ErCuIn [P-62m] by r2SCAN -> formation energy per atom -0.51 eV per atom
CaNiRu [Imma] by r2SCAN -> formation energy per atom -0.04 eV per atom
YAgTeS [P21] by r²SCAN+rVV10 -> formation energy per atom -1.30 eV per atom
NiPdSi2 [Pmc21] by r²SCAN+rVV10 -> formation energy per atom -0.49 eV per atom
CoAu5Al2Bi2 [P3m1] by MACE-MPA-0 (machine-learned potential) -> formation energy per atom -0.02 eV per atom
Ti3Co2Ag [P4/mmm] by r2SCAN -> formation energy per atom -0.22 eV per atom
Ni6RhZn3Ga2 [P1] by r2SCAN -> formation energy per atom -0.31 eV per atom
Hf2Rh3In2 [R-3m] by r2SCAN -> formation energy per atom -0.81 eV per atom
MgNbN2 [I41/amd] by r2SCAN -> formation energy per atom -1.26 eV per atom
NaFeMo2O8 [C2/c] by r²SCAN+U -> formation energy per atom -1.95 eV per atom
Ni2VGa [Fm-3m], on the r2SCAN structure by RPA -> formation energy per atom -0.31 eV per atom
NbVMnNi9 [R3m] by r2SCAN -> formation energy per atom -0.20 eV per atom
RbTbSe2 [R-3m] by vdW-DF2 -> formation energy per atom -1.84 eV per atom
HfZr2STe5 [Cm] by rev-vdW-DF2 -> formation energy per atom -1.01 eV per atom
Mg3Au4Zn [P4/mmm] by rSCAN (remark: doubtful: it includes the strain energy of another functional's geometry) -> formation energy per atom -0.53 eV per atom
(H5O2)2(SeO4) [P-421c] by r²SCAN+rVV10 -> formation energy per atom -0.98 eV per atom
C12H16Cl2O2 [P21/c] by r²SCAN+rVV10 -> formation energy per atom -0.23 eV per atom
CeAuAl3 [I4mm] by r2SCAN -> formation energy per atom -0.68 eV per atom
Li3MgNiO2F3 [P4/nmm] by r2SCAN -> formation energy per atom -2.71 eV per atom
CaFe2Ge2 [C2/m] by r2SCAN -> formation energy per atom -0.31 eV per atom
Mg2SnGeP4 [Pc] by r2SCAN -> formation energy per atom -0.40 eV per atom
Ag2CuAuO4 [Immm] by r²SCAN+rVV10 -> formation energy per atom -0.28 eV per atom
CuHg2BS4 [Pmn21] by r2SCAN -> formation energy per atom -0.29 eV per atom
MoAlB4 [P6/mmm] by r2SCAN -> formation energy per atom -0.17 eV per atom